When rhombohedral Pb5SSeTe3 [R3m] is calculated with MACE-MPA-0 (machine-learned potential) (remark: doubtful: it relaxed to a cell whose proportions differ from the given one's by over 8%), the unit-cell volume (hexagonal axes) is 1280 Å³ and the number of formula units Z is 3.

When orthorhombic Hf3ZrSb4O2 [Amm2] is calculated with MACE-MPA-0 (machine-learned potential), the unit-cell volume (20 atoms) is 664.3 Å³ and the volume per atom is 33.22 Å³.

When orthorhombic Mg2Hg3Se5 [Imm2] is calculated with PBEsol, the unit-cell volume is 556.1 Å³ and the number of atoms in the cell is 20.

When tetragonal Ce2PuO4Te [P4/mmm] is calculated with r2SCAN+U, the unit-cell volume is 146.2 Å³ and the number of atoms in the cell is 8.

When monoclinic Sm2MgPdO6 [P2_1/c] is calculated with PBE, the unit-cell volume (Z = 2) is 242.6 Å³.

When trigonal Be4WN4 [P3m1] is calculated with r2SCAN, the unit-cell volume is 208.4 Å³, the number of formula units Z is 3 and the volume per atom is 7.720 Å³.

We ran MS1 on triclinic ZnScGaSe2STe [P1] and found that its unit-cell volume is 196.0 Å³ and its number of formula units Z is 1.

We ran SevenNet-l3i5 (machine-learned potential) on monoclinic LuScSi2O7 [C2/c] and found that its unit-cell volume is 540.2 Å³, its number of formula units Z is 4 and its volume per atom is 12.28 Å³.

We ran optB88-vdW on monoclinic Zn3AsCl3 [Pm] and found that its unit-cell volume is 178.0 Å³ and its number of atoms in the cell is 7.

When tetragonal Pb3S2Se [I4/mmm] is calculated with LDA, the unit-cell volume is 316.5 Å³ and the number of formula units Z is 2.

We ran rVV10 on trigonal TiTaCSe2 [P3m1] and found that its unit-cell volume (Z = 1) is 86.82 Å³.

We ran r2SCAN+rVV10 on LaYAs4 [Cc] and found that its unit-cell volume (48 atoms) is 1132 Å³.